Simulation summary

At the r2SCAN meta-GGA level, Ba4In2Te2Se5 in P4/mbm shows a BTE-calculated LTC along the a axis at 300 K using r2SCAN of 0.84 W/(m·K), a component of the lattice thermal conductivity tensor along b at 300 K (DFT-r2SCAN, BTE) of 0.84 W/(m·K), a lattice thermal conductivity along the c axis at 300 K (BTE, r2SCAN) of 0.83 W/(m·K), a MFP below which phonons contribute 50% of κ_lat at 300 K (r²SCAN, BTE) of 16.9 nm, a κ_L (avg., isotopically pure, 300 K, r2SCAN-BTE) of 0.85 W/(m·K) and a four-phonon contribution to the total scattering rate of heat-carrying phonons at 300 K (BTE, r2SCAN) of 10.1 %.